Simulation summary

Compound & Functional & Remark & Vibrational entropy S_vib at room temperature [k_B per atom] & Phonon zero-point energy [meV atom⁻¹] \\
\hline
glassy 55TiO₂·45HfO₂ & r2SCAN+rVV10 & a learned potential made the glass & 2.20 & 72.1 \\
glassy 82.4SiO₂·8.8B₂O₃·8.8Y₂O₃ & r2SCAN+rVV10 & a learned potential made the glass & 1.82 & 102 \\
glassy 48.8Al₂O₃·27.2CaO·11.2B₂O₃·12.8SiO₂ & r2SCAN+rVV10 & a learned potential made the glass & 1.76 & 93.4 \\
non-crystalline Fe₅₉Co₂₁Hf₂₀ & r²SCAN & a learned potential made the glass & 3.92 & 33.1 \\
glassy 40.5Al₂O₃·41.3HfO₂·18.3Y₂O₃ & r2SCAN+rVV10 & a learned potential made the glass & 2.08 & 76.9 \\
amorphous Sb20Se80 & r2SCAN+rVV10 & - & 5.44 & 22.6 \\
glassy 67SiO₂·24.9CaO·8.1B₂O₃ & r2SCAN+rVV10 & a learned potential made the glass & 1.86 & 99.7 \\
amorphous Al55Ti30Y15 oxide & r2SCAN+rVV10 & a learned potential made the glass & 1.86 & 81.7 \\
amorphous Hf54Zr26Al15La5 oxide & r2SCAN+rVV10 & a learned potential made the glass & 2.32 & 69.9 \\
glassy 38.9In₂O₃·33.3MgO·27.8SiO₂ & r2SCAN+rVV10 & a learned potential made the glass & 2.33 & 72.5 \\
non-crystalline Co₇₁Mo₈P₂₁ & r²SCAN & a learned potential made the glass & 3.37 & 40.8 \\
amorphous Si51H49 at 1.983 g/cm³ & r2SCAN+rVV10 & a learned potential made the glass & 1.62 & 136 \\
glassy Ge₃₅Se₆₅ & r2SCAN+rVV10 & a learned potential made the glass & 4.75 & 28.7 \\
amorphous Al56Si30P14 oxide & r2SCAN+rVV10 & a learned potential made the glass; the cells have voids & 1.67 & 98.7 \\
glassy 32.9La₂O₃·57.1HfO₂·10Sc₂O₃ & r2SCAN+rVV10 & a learned potential made the glass & 2.75 & 58.9 \\
glassy 38.9In₂O₃·36.1SnO₂·25SiO₂ & r2SCAN+rVV10 & a learned potential made the glass & 2.42 & 71.2 \\
glassy 76.5SiO₂·23.5Al₂O₃ & r2SCAN+rVV10 & a learned potential made the glass & 1.72 & 99.7 \\
amorphous Sn67Zn33 oxide & r2SCAN+rVV10 & a learned potential made the glass & 2.49 & 65.8 \\
amorphous Al80Mg15Si5 oxide & r2SCAN+rVV10 & a learned potential made the glass & 1.62 & 90.0 \\
glassy Si₆₄N₉H₂₇ (at.%, density 2.093 g/cm³) & r2SCAN+rVV10 & a learned potential made the glass & 1.86 & 109 \\
non-crystalline Ni₆₀Fe₁₅B₂₅ & r²SCAN & a learned potential made the glass & 2.98 & 49.8 \\
glassy W₅₆B₁₀N₃₄ & r²SCAN & a learned potential made the glass & 2.91 & 60.7 \\
glassy 53.6La₂O₃·28.2Ta₂O₅·9.1ZrO₂·9.1TeO₂ & r2SCAN+rVV10 & a learned potential made the glass & 2.85 & 59.3 \\
non-crystalline Co₆₁Ti₁₈Zr₁₁Hf₁₀ & r²SCAN & a learned potential made the glass & 3.99 & 31.7 \\
glassy Hf₀.₅₄Mg₀.₃₈Sr₀.₀₈O₁.₄₀₅N₀.₀₉ & r2SCAN+rVV10 & a learned potential made the glass & 2.39 & 67.1 \\
amorphous Si78Mg22 oxide & r2SCAN+rVV10 & a learned potential made the glass & 1.76 & 99.3 \\
glassy Ge₃₁As₂₈Se₄₁ & r2SCAN+rVV10 & a learned potential made the glass & 4.65 & 28.4 \\
glassy P₁₄Te₃₉Se₄₇ & r2SCAN+rVV10 & a learned potential made the glass & 5.38 & 24.8 \\
glassy Si₄₄C₅₆ (density 2.537 g/cm³) & r2SCAN+rVV10 & a learned potential made the glass; the glass is under strong stress & 1.29 & 102 \\
amorphous Ge21Te51Se28 & r2SCAN+rVV10 & a learned potential made the glass & 5.51 & 22.4 \\
glassy 51.3ZnO·28.7GeO₂·17.4WO₃·2.6Al₂O₃ & r2SCAN+rVV10 & a learned potential made the glass & 2.57 & 70.5 \\
glassy Ge₉Se₇₅S₁₆ & r2SCAN+rVV10 & a learned potential made the glass & 5.00 & 28.4 \\